{"formula": "NaScTe2", "sg": "R-3m", "xc": "PBEsol, with HSE06's band energies", "remark": "not converged", "momentum relaxation time of holes [fs]": 20, "hole mobility along c, where the crystal is tetragonal, trigonal or hexagonal [cm²/(V s)]": 26, "hole mobility from full matrix elements, along the best axis [cm²/(V s)]": 160, "weighted hole mobility, the mobility times the density-of-states mass to the power 3/2 [cm²/(V s)]": 36, "hole mobility in the basal plane, where the crystal is tetragonal, trigonal or hexagonal [cm²/(V s)]": 160, "ambipolar mobility [cm²/(V s)]": 70.6}